[r²SCAN+U] Ba2La2CoTe2O12 (R-3): abs(m_spin) on Co (SOC) = 2.62 μB
[r2SCAN meta-GGA] MnCoPtZn (F-43m): abs(m_spin) on Mn (SOC) = 3.79 μB, abs(m_spin) on Co (SOC) = 1.69 μB
[r2SCAN meta-GGA] NiPt2Zn (Cmmm): abs(m_spin) on Ni (SOC) = 0.87 μB, abs(m_spin) on Pt (SOC) = 0.17 μB, total spin moment M_spin with spin–orbit coupling (SOC) = 1.11 μB per formula unit
[r2SCAN meta-GGA] Sc6Mg5Bi (Cmmm): abs(m_spin) on Sc (SOC) = 0.24 μB